DFT results

- carbon [Immm]: r²SCAN+rVV10 C 2p PDOS per atom integrated over occupied states 2.9, occupied C 2p band centre relative to the VBM -6.34 eV
- MnNi$_9$Sn$_2$ [P4/mmm]: r2SCAN Mn 3d PDOS per atom integrated over occupied states 5.7, occupied Mn 3d band centre relative to E$_F$ -2.60 eV, Ni 3d PDOS per atom integrated over occupied states 8.9, occupied Ni 3d band centre relative to E$_F$ -1.94 eV, Sn 5s PDOS per atom integrated over occupied states 1.5, occupied Sn 5s band centre relative to E$_F$ -8.61 eV
- HfGaAl [Imma]: r2SCAN Al 3p PDOS per atom integrated over occupied states 2.2, occupied Al 3p band centre relative to E$_F$ -4.46 eV
- Rb$_2$CuBrCl$_3$ [Aea2]: r²SCAN+U+rVV10 Cl 3p PDOS per atom integrated over occupied states 5.7, occupied Cl 3p band centre relative to the VBM -1.85 eV